Simulation summary

| Formula | Symmetry | Method | Result |
|---|---|---|---|
| Ta2PdSe4S2 | C2/m | r2SCAN+rVV10 | Pd 4d contribution to N(EF) in states per eV per Pd atom 0.061; Ta 5d contribution to N(EF) in states per eV per Ta atom 0.44; Se 4p contribution to N(EF) in states per eV per Se atom 0.061; S 3p contribution to N(EF) in states per eV per S atom 0.045 |
| PtRhCr2 | I-4m2 | DFT-r2SCAN | Cr 3d contribution to N(EF) in states per eV per Cr atom 1.06; Rh 4d contribution to N(EF) in states per eV per Rh atom 1.06; Pt 5d contribution to N(EF) in states per eV per Pt atom 0.54 |
| Ru2Rh | Cmcm | DFT-r2SCAN | Ru 4d contribution to N(EF) in states per eV per Ru atom 0.80; Rh 4d contribution to N(EF) in states per eV per Rh atom 0.74 |
| Y2Ni3Ge | P63/mmc | DFT-r2SCAN | Y 4d contribution to N(EF) in states per eV per Y atom 0.45; Ni 3d contribution to N(EF) in states per eV per Ni atom 0.49; Ge 4s contribution to N(EF) in states per eV per Ge atom 0.021; Ge 4p contribution to N(EF) in states per eV per Ge atom 0.35 |
| CoTaTi | Fddd | DFT-r2SCAN | Ti 3d contribution to N(EF) in states per eV per Ti atom 1.10; Ta 5d contribution to N(EF) in states per eV per Ta atom 0.79; Co 3d contribution to N(EF) in states per eV per Co atom 0.57 |
| LaCa8 | I4/mmm | DFT-r2SCAN | Ca 3d contribution to N(EF) in states per eV per Ca atom 0.56; La 5d contribution to N(EF) in states per eV per La atom 1.08; La 4f contribution to N(EF) in states per eV per La atom 0.062 |
| SnAlGa5 | P4/mmm | DFT-r2SCAN | Ga 4s contribution to N(EF) in states per eV per Ga atom 0.12; Ga 4p contribution to N(EF) in states per eV per Ga atom 0.24; Al 3p contribution to N(EF) in states per eV per Al atom 0.21; Sn 5s contribution to N(EF) in states per eV per Sn atom 0.072; Sn 5p contribution to N(EF) in states per eV per Sn atom 0.38 |
| TiNb5Mn6 | Immm | DFT-r2SCAN | Ti 3d contribution to N(EF) in states per eV per Ti atom 0.16; Nb 4d contribution to N(EF) in states per eV per Nb atom 0.16; Mn 3d contribution to N(EF) in states per eV per Mn atom 0.34 |
| Al8CuZr2 | P4/mmm | DFT-r2SCAN | Zr 4d contribution to N(EF) in states per eV per Zr atom 0.72; Cu 3d contribution to N(EF) in states per eV per Cu atom 0.11; Al 3p contribution to N(EF) in states per eV per Al atom 0.20 |
| CoNi4Zn3 | P4/mmm | DFT-r2SCAN | Co 3d contribution to N(EF) in states per eV per Co atom 0.85; Ni 3d contribution to N(EF) in states per eV per Ni atom 0.50; Zn 3d contribution to N(EF) in states per eV per Zn atom 0.011 |
| Mo2W3Nb2 | R-3m | DFT-r2SCAN | Nb 4d contribution to N(EF) in states per eV per Nb atom 0.39; W 5d contribution to N(EF) in states per eV per W atom 0.33; Mo 4d contribution to N(EF) in states per eV per Mo atom 0.33 |
| Zn2ScBa | P4/mmm | DFT-r2SCAN | Ba 5d contribution to N(EF) in states per eV per Ba atom 0.58; Sc 3d contribution to N(EF) in states per eV per Sc atom 1.02; Zn 3d contribution to N(EF) in states per eV per Zn atom 0.010 |
| AlZnAu2 | Cm | DFT-r2SCAN | Au 5d contribution to N(EF) in states per eV per Au atom 0.059; Zn 3d contribution to N(EF) in states per eV per Zn atom 0.006; Al 3p contribution to N(EF) in states per eV per Al atom 0.22 |
| Al2Cr3TiC2 | P3m1 | DFT-r2SCAN | Ti 3d contribution to N(EF) in states per eV per Ti atom 0.43; Cr 3d contribution to N(EF) in states per eV per Cr atom 0.72; Al 3p contribution to N(EF) in states per eV per Al atom 0.080; C 2p contribution to N(EF) in states per eV per C atom 0.063 |
| Zn7Au4Mn | P-1 | DFT-r2SCAN | Mn 3d contribution to N(EF) in states per eV per Mn atom 0.61; Au 5d contribution to N(EF) in states per eV per Au atom 0.052; Zn 3d contribution to N(EF) in states per eV per Zn atom 0.006 |
| In2PtRh | P4/mmm | DFT-r2SCAN | Rh 4d contribution to N(EF) in states per eV per Rh atom 0.54; Pt 5d contribution to N(EF) in states per eV per Pt atom 0.23; In 5s contribution to N(EF) in states per eV per In atom 0.032; In 5p contribution to N(EF) in states per eV per In atom 0.21 |
| MgZrAgSn | Pmmm | DFT-r2SCAN | Zr 4d contribution to N(EF) in states per eV per Zr atom 1.06; Ag 4d contribution to N(EF) in states per eV per Ag atom 0.042; Sn 5s contribution to N(EF) in states per eV per Sn atom 0.003; Sn 5p contribution to N(EF) in states per eV per Sn atom 0.13 |
| Co3Y2Si | R-3m | DFT-r2SCAN | Y 4d contribution to N(EF) in states per eV per Y atom 0.43; Co 3d contribution to N(EF) in states per eV per Co atom 0.39; Si 3p contribution to N(EF) in states per eV per Si atom 0.17 |
| ZnAu2Sr3 | Pnma | DFT-r2SCAN | Sr 4d contribution to N(EF) in states per eV per Sr atom 0.63; Au 5d contribution to N(EF) in states per eV per Au atom 0.041; Zn 3d contribution to N(EF) in states per eV per Zn atom 0.004 |
| Rh2NiV | R-3m | DFT-r2SCAN | V 3d contribution to N(EF) in states per eV per V atom 0.42; Ni 3d contribution to N(EF) in states per eV per Ni atom 0.81; Rh 4d contribution to N(EF) in states per eV per Rh atom 0.57 |
| AlAu4 | I4/m | DFT-r2SCAN | Au 5d contribution to N(EF) in states per eV per Au atom 0.072; Al 3p contribution to N(EF) in states per eV per Al atom 0.28 |
| Cm6ZrO12 | R-3 | DFT-r2SCAN | Cm 6d PDOS at EF (states/eV/Cm atom) 0.022; Cm 5f PDOS at EF (states/eV/Cm atom) 0.56; Zr 4d contribution to N(EF) in states per eV per Zr atom 0.020; O 2p contribution to N(EF) in states per eV per O atom 0.24 |
| Zr2IrAl8 | P4/mmm | DFT-r2SCAN | Zr 4d contribution to N(EF) in states per eV per Zr atom 0.64; Ir 5d contribution to N(EF) in states per eV per Ir atom 0.21; Al 3p contribution to N(EF) in states per eV per Al atom 0.19 |
| IrFe2Ti | P4/mmm | DFT-r2SCAN | Ti 3d contribution to N(EF) in states per eV per Ti atom 0.31; Fe 3d contribution to N(EF) in states per eV per Fe atom 0.46; Ir 5d contribution to N(EF) in states per eV per Ir atom 0.20 |